DFT results

| Crystal | Symmetry | Method | Result |
|---|---|---|---|
| YAg<sub>2</sub>Ga<sub>2</sub> | I4/mmm | r²SCAN | 4p-projected electron count per Ga site in the occupied bands 2.6; barycentre of the filled part of the Ga 4p band referenced to the Fermi energy -2.67 eV |
| LaCuMgTe<sub>3</sub> | P2<sub>1</sub>/m | r²SCAN+rVV10 | 5d-projected electron count per La site in the occupied bands 1.9; 4f-projected electron count per La site in the occupied bands 0.2; La 4f-band center vs. VBM (occupied states) -1.66 eV; 3d-projected electron count per Cu site in the occupied bands 9.8; Cu 3d-band center vs. VBM (occupied states) -2.51 eV; 5s-projected electron count per Te site in the occupied bands 1.8 |
| Tl2Ag3(PO4)3 | C2/c | r²SCAN | 6s-projected electron count per Tl site in the occupied bands 0.7; Tl 6s-band center vs. VBM (occupied states) -7.27 eV; 6p-projected electron count per Tl site in the occupied bands 0.7; Tl 6p-band center vs. VBM (occupied states) -5.51 eV; 4d-projected electron count per Ag site in the occupied bands 9.9; Ag 4d-band center vs. VBM (occupied states) -1.29 eV |
| InCrI<sub>6</sub> | C2 | r²SCAN+U+rVV10 | 5s-projected electron count per In site in the occupied bands 1.1; In 5s-band center vs. VBM (occupied states) -5.81 eV; 5p-projected electron count per In site in the occupied bands 1.7; 3d-projected electron count per Cr site in the occupied bands 4.7; Cr 3d-band center vs. VBM (occupied states) -2.36 eV; 5p-projected electron count per I site in the occupied bands 5.2 |
| Y8PtAs3Te4 | R-3m | r²SCAN+rVV10 | 4d-projected electron count per Y site in the occupied bands 2.0; 5d-projected electron count per Pt site in the occupied bands 8.9; barycentre of the filled part of the Pt 5d band referenced to the Fermi energy -3.68 eV; 4s-projected electron count per As site in the occupied bands 1.5; barycentre of the filled part of the As 4s band referenced to the Fermi energy -11.22 eV; 4p-projected electron count per As site in the occupied bands 4.0 |
| MgMnUO6 | P42nm | r²SCAN+U | 2p-projected electron count per O site in the occupied bands 4.8; O 2p-band center vs. VBM (occupied states) -2.51 eV |
| CaAu<sub>2</sub>GaGe | P4/nmm | r²SCAN | 5d-projected electron count per Au site in the occupied bands 9.6; barycentre of the filled part of the Au 5d band referenced to the Fermi energy -5.24 eV; 4s-projected electron count per Ga site in the occupied bands 1.3; barycentre of the filled part of the Ga 4s band referenced to the Fermi energy -6.47 eV; 4p-projected electron count per Ga site in the occupied bands 2.5; barycentre of the filled part of the Ga 4p band referenced to the Fermi energy -3.34 eV |
| Y<sub>2</sub>Nb<sub>3</sub>Ge<sub>4</sub> | Pnma | r²SCAN | 4p-projected electron count per Ge site in the occupied bands 2.9; barycentre of the filled part of the Ge 4p band referenced to the Fermi energy -2.94 eV |
| HfTa<sub>2</sub>Ga | Cmcm | r²SCAN | 4p-projected electron count per Ga site in the occupied bands 2.6; barycentre of the filled part of the Ga 4p band referenced to the Fermi energy -2.44 eV |
| LaYAu<sub>2</sub>Si<sub>2</sub> | P-3m1 | r²SCAN | 5d-projected electron count per La site in the occupied bands 2.1; barycentre of the filled part of the La 5d band referenced to the Fermi energy -2.66 eV; 4f-projected electron count per La site in the occupied bands 0.2; barycentre of the filled part of the La 4f band referenced to the Fermi energy -1.94 eV; 4d-projected electron count per Y site in the occupied bands 2.0; barycentre of the filled part of the Y 4d band referenced to the Fermi energy -2.96 eV |
| LaNiCu4 | P-6m2 | r²SCAN | 5d-projected electron count per La site in the occupied bands 2.5; barycentre of the filled part of the La 5d band referenced to the Fermi energy -2.92 eV; 4f-projected electron count per La site in the occupied bands 0.2; barycentre of the filled part of the La 4f band referenced to the Fermi energy -2.35 eV; 3d-projected electron count per Ni site in the occupied bands 8.9; barycentre of the filled part of the Ni 3d band referenced to the Fermi energy -1.68 eV |
| Ca<sub>2</sub>Ni<sub>4</sub>InSn<sub>3</sub> | P-4m2 | r²SCAN | 5s-projected electron count per Sn site in the occupied bands 1.5; barycentre of the filled part of the Sn 5s band referenced to the Fermi energy -7.74 eV; 5p-projected electron count per Sn site in the occupied bands 3.2; barycentre of the filled part of the Sn 5p band referenced to the Fermi energy -2.92 eV |
| Sr2AgGa2 | C2/m | r²SCAN | 4d-projected electron count per Ag site in the occupied bands 9.8; barycentre of the filled part of the Ag 4d band referenced to the Fermi energy -4.89 eV; 4s-projected electron count per Ga site in the occupied bands 1.5; barycentre of the filled part of the Ga 4s band referenced to the Fermi energy -5.96 eV; 4p-projected electron count per Ga site in the occupied bands 2.9; barycentre of the filled part of the Ga 4p band referenced to the Fermi energy -1.53 eV |
| La3Mg2Sb3O14 | R-3m | r²SCAN | 5d-projected electron count per La site in the occupied bands 1.1; La 5d-band center vs. VBM (occupied states) -1.86 eV; 4f-projected electron count per La site in the occupied bands 0.2; La 4f-band center vs. VBM (occupied states) -0.87 eV; 5s-projected electron count per Sb site in the occupied bands 0.7; Sb 5s-band center vs. VBM (occupied states) -7.49 eV |
| Nb5Se2S2 | C2/m | r²SCAN | 4d-projected electron count per Nb site in the occupied bands 4.3; barycentre of the filled part of the Nb 4d band referenced to the Fermi energy -3.05 eV; 4p-projected electron count per Se site in the occupied bands 4.3; barycentre of the filled part of the Se 4p band referenced to the Fermi energy -5.19 eV; 3p-projected electron count per S site in the occupied bands 4.3; barycentre of the filled part of the S 3p band referenced to the Fermi energy -5.83 eV |
| C<sub>14</sub>H<sub>18</sub>N<sub>2</sub>OS | P-1 | r²SCAN+rVV10 | 2p-projected electron count per C site in the occupied bands 2.8; C 2p-band center vs. VBM (occupied states) -4.86 eV; 1s-projected electron count per H site in the occupied bands 0.7; H 1s-band center vs. VBM (occupied states) -5.44 eV; 2p-projected electron count per O site in the occupied bands 4.6; O 2p-band center vs. VBM (occupied states) -3.80 eV |